Within r²SCAN, Ta2Pt9Al (space group P4/mmm) is found to have a B0 of 265 GPa.
Within r²SCAN, NaSrSbO4 (space group P21/c) is found to have a B0 of 82 GPa.
Within r²SCAN, CaYRu2Si4 (space group Pm) is found to have a B0 of 127 GPa.
Within r²SCAN, BaYPd2As2 (space group P-3m1) is found to have a B0 of 84 GPa.